Simulation summary

Compound	Space group	Method	Remark	Total magnetic moment [μB per formula unit]
Sc4SeS5	C2/m, no. 12	r²SCAN	-	0.00
Cs2BiCu3S4	C2/m, no. 12	r2SCANh	-	0.00
Ba2GdSbO6	Fm-3m	PBEsol	other calculations of this phase find no net moment	7.0
Cd2InGaGe2N6	I-42d, no. 122	r²SCAN	-	0.00
Ru4CoAu4	I4/mmm, no. 139	HSEsol	another spin order may be lower	6.92
Be2TeSe	Pca21, no. 29	r2SCAN+rVV10	-	0.00
MgRuO4	P2/c, no. 13	r2SCAN+rVV10	-	0.00
RuTa4Te4	P4/mcc, no. 124	r²SCAN	the magnetic order is undecided	0.00
Mn2CoO6	C2/m, no. 12	HSE12s	not the ground state	7.00
Cs2ThI3Cl3	R3m, no. 160	r²SCAN	-	0.00
MnVBO4	Pnma, no. 62	r²SCAN	the magnetic order is undecided	0.00
Pd5Ni2Sb	I4/mmm, no. 139	HSE06	other calculations of this phase find no net moment	3.09